NbV2As3 [Pmc21, no. 26] by DFT-r2SCAN -> D(E_F) 0.18 per eV per atom
LaMgMnSi2 [I-4m2, no. 119] by DFT-r2SCAN -> D(E_F) 0.28 per eV per atom
Pd2Au6Al [C2/m] by DFT-r2SCAN -> D(E_F) 0.31 per eV per atom
La4Sn2C [I4/mmm, no. 139] by DFT-r2SCAN -> D(E_F) 0.12 per eV per atom
Mg14AlBi [Amm2, no. 38] by DFT-r2SCAN -> D(E_F) 0.34 per eV per atom
Mg4PtCu2 [R-3m, no. 166] by DFT-r2SCAN -> D(E_F) 0.36 per eV per atom
Ba2Pt4AuGe3 [P-4m2, no. 115] by DFT-r2SCAN -> D(E_F) 0.48 per eV per atom
Ba3Sr2Ca [Cmmm, no. 65] by DFT-r2SCAN -> D(E_F) 1.04 per eV per atom
NbMnSi [Pnma, no. 62] by DFT-r2SCAN -> D(E_F) 0.30 per eV per atom
Y2Co2SnSiC [Cm, no. 8] by DFT-r2SCAN -> D(E_F) 0.49 per eV per atom
CaLa2N [R-3m, no. 166] by r2SCAN+rVV10 -> D(E_F) 0.81 per eV per atom
SrMgCuSi2 [I-4m2] by DFT-r2SCAN -> D(E_F) 0.22 per eV per atom
LaCu3Au2 [P6/mmm] by DFT-r2SCAN -> D(E_F) 0.50 per eV per atom
YNi9Cu2 [P4/mbm, no. 127] by DFT-r2SCAN -> D(E_F) 0.56 per eV per atom
CaMoNiP2 [I-4m2, no. 119] by DFT-r2SCAN -> D(E_F) 0.42 per eV per atom
Sr2Pt3Cu [R-3m, no. 166] by DFT-r2SCAN -> D(E_F) 0.49 per eV per atom
Sn4As3Se [Cmmm, no. 65] by r2SCAN+rVV10 -> D(E_F) 0.36 per eV per atom
La5YS6 [C2/m, no. 12] by DFT-r2SCAN -> D(E_F) 0.59 per eV per atom
Nb2WMo6 [C2/m] by DFT-r2SCAN -> D(E_F) 0.48 per eV per atom
MoFe4Ir [F-43m, no. 216] by DFT-r2SCAN -> D(E_F) 0.76 per eV per atom
Sr2Pt4ZnSb3 [P-4m2] by DFT-r2SCAN -> D(E_F) 0.38 per eV per atom
FrZnAmTe3 [Cmcm, no. 63] by r2SCAN+rVV10 -> D(E_F) 0.41 per eV per atom
V4Ni2C [Fd-3m, no. 227] by DFT-r2SCAN -> D(E_F) 0.25 per eV per atom
V2PdN [R3m] by DFT-r2SCAN -> D(E_F) 0.58 per eV per atom
Pt7InB2 [C222] by DFT-r2SCAN -> D(E_F) 0.39 per eV per atom
La5AuTe4 [I4/m] by r2SCAN+rVV10 -> D(E_F) 0.41 per eV per atom
SrRhCd2 [Cmcm, no. 63] by DFT-r2SCAN -> D(E_F) 0.47 per eV per atom
Mg3In2 [R-3m, no. 166] by DFT-r2SCAN -> D(E_F) 0.37 per eV per atom
SrCa4Ir [Immm, no. 71] by DFT-r2SCAN -> D(E_F) 0.77 per eV per atom
K2CuCrSe4 [Fddd, no. 70] by r2SCAN+rVV10 -> D(E_F) 0.41 per eV per atom
Sr4Cu3In [Pmm2, no. 25] by DFT-r2SCAN -> D(E_F) 0.71 per eV per atom
SrPdIn2Sn [I4mm, no. 107] by DFT-r2SCAN -> D(E_F) 0.35 per eV per atom